First-principles data

## Sc2Se2Te (Immm, orthorhombic)
a thermal average over PBEsol's bands (fitted to HSE06's) results
electron conductivity effective mass (HSE06): 0.437 m_e

## calcium indium phosphide CaIn2P2 (P63/mmc, hexagonal)
a thermal average over PBEsol's bands (fitted to HSE06's) results
electron conductivity effective mass (HSE06): 0.289 m_e
conductivity effective mass of holes from the HSE06 band structure: 0.241 m_e

## calcite-type indium(III) borate
a thermal average over PBEsol's bands (fitted to HSE06's) results
electron conductivity effective mass (HSE06): 0.458 m_e
conductivity effective mass of holes from the HSE06 band structure: 1.654 m_e